[GGA-PBEsol] CoFe₈ (#139), (100) face, slab thickness = 8.4 Å: density of states within about 0.2 eV of the Fermi energy = 1.244 states/eV per atom, spin polarization around the Fermi energy = -44.10 %, largest local magnetic moment (spin contribution) = 2.936 Bohr magnetons
[r²SCAN] ordered BeHg₀.₅Zn₀.₅Se₂ (#8): cell volume per atom = 21 Å³ per atom